Simulation summary

We ran HSE06 on Pb substituting for In (site 1 of 2) in HgIn2Se2Te2 (C2) (1 in 10) and found that its largest local magnetic moment (spin contribution) is 0.155 μB.
We ran MS1 on Cs2PuCl6 (#164) and found that its largest local magnetic moment (spin contribution) is 4.287 μB.
When Co2GeS4 (I-42m) is calculated with PBEsol+SOC, the largest local magnetic moment (spin contribution) is 1.811 μB and the max. abs. orbital moment on a single atom is 0.123 μB.
We ran Hartree-Fock on LuCoGaO4 (#8) (at 12 GPa) and found that its largest local magnetic moment (spin contribution) is 2.771 μB.